Calculated properties

At the r2SCAN+U level, the neutral V_O defect in Li₃FeAl₂O₆ (Pna2₁, orthorhombic) (μ_O at the O-rich limit) shows a formation enthalpy of 4.98 eV.
At the r2SCAN level, the neutral V_O defect in Ga₂Ti₇O₆ (C2/m, monoclinic) (4i site at (0.31, 0, 0.54), O-rich conditions) shows a formation enthalpy of 5.68 eV.